Simulation summary

G0W0@r²SCAN, before the exciton gives CaLu2O4 [Pnma] a calculated QP gap Eg (G₀W₀, no e–h interaction) of 6.16 eV. G0W0@r²SCAN, before the exciton gives PbMg8Cd3S12 [P1, triclinic] a calculated QP gap Eg (G₀W₀, no e–h interaction) of 3.28 eV.